According to r²SCAN, orthorhombic Pd1 Pt1 Zr4 (Cmmm, #65) has a DOS at EF of 0.49 per eV per atom.
At the r2SCAN+rVV10 with HSE06 band edges level, 1L-MgAl2Se4/1L-GaS (remark: this method failed a lab check: barrier for holes) shows a valence band offset ΔEv (positive if lower in MgAl2Se4) of -1.459 eV.
At the r2SCAN+U level, tetragonal Co1 F4 Sr1 (I41/a, #88) shows a computed smallest direct gap of 4.65 eV.
According to r2SCAN with HSE06 band edges, Al on Si's site in BaSc2Si3O10 (P21/m) (site 2e at 0.43 0.25 0.01) (remark: further charges may be stable) has a ZPL energy for electron capture by the 0 charge state of 5.54 eV, a reorganization energy for electron capture by the q = 0 defect of 1.30 eV, an avg. phonon energy (e⁻ capture at q = 0) of 68 meV, a lower bound on the electron–phonon coupling strength (Huang–Rhys S) for electron capture at defect charge 0 of 19.0, a classical energy barrier to non-radiative electron capture by the defect in charge state 0 of 3.46 eV and a free-to-bound emission peak (radiative electron capture, initial q = 0) of 4.24 eV.
According to r²SCAN, the (0001) surface of hexagonal Ca1 Sn1 Zn1 (P63/mmc, #194) (terminated by a half-occupied layer of Ca over ZnSn) has a direction-averaged surface stress (tensile positive) of -0.5 N/m.
At the r²SCAN level, cubic Co3 Fe1 (Pm-3m, #221) (fixed TiCo3 cell) shows an electronic DOS in a window of about ±0.2 eV centered on the Fermi energy of 0.619 states/eV per atom, a mean Fermi speed of 4.560 10⁵ m/s, a spin polarization P close to the Fermi level of -56.74 % and a maximum site-projected spin moment of 2.928 μ_B.
At the r2SCAN+rVV10 level, Im-3m Mo(110) on R-3m RbNdO2(10-14), fit 2 (remark: this method failed a lab check: work of separation) shows a work of separation of 1.21 J/m2.
According to r²SCAN, orthorhombic B2 Ru1 V1 (Pmc21, #26) has a computed electronic band gap of 0.00 eV.
At the r2SCAN+rVV10 level, monoclinic C22H17N (C2, #5) shows an E_form of 0.02 eV per atom.
According to r2SCAN+U, Cu15Fe3Sc16AlTiO38N (P3) has a density ρ of 4.57 g/cm^3 and a decomposition energy (negative if stable) of 52 meV atom⁻¹.
According to r2SCAN+U, Ba2MnUO6 (Fm-3m) has a computed electronic band gap of 1.12 eV.
According to r²SCAN, cubic Co7 Ni9 (Pm-3m, #221) has an E_form of 0.12 eV per atom.
At the r²SCAN level, a neutral vacancy on the P sublattice (VP) in trigonal Lu1 O8 P2 Rb3 (P-3m1, #164) (42-atom cell, chemical potentials of the pure elements) shows an E_form of 12.67 eV.
At the r²SCAN level, tetragonal Fe2 Mn4 V5 (P4/mmm, #123) shows a computed electronic band gap of 0.00 eV.
At the the RPA on a reaction (on r2SCAN's orbitals) level, hexagonal Ge1 Pd6 Sb1 Sn1 (P-6, #174) (reaction: uptake_S) shows an energy released on reaction with solid S (RPA) of 0.29 eV per S atom.
At the r2SCAN+rVV10 level, rhombohedral Ba2 Cs1 I6 Na1 (R3, #146) shows an E above hull of 105 meV atom⁻¹, an atomization energy per atom of 3.33 eV per atom, a density ρ of 3.90 g/cm^3 and a SOC-corrected formation energy of -1.806 eV per atom.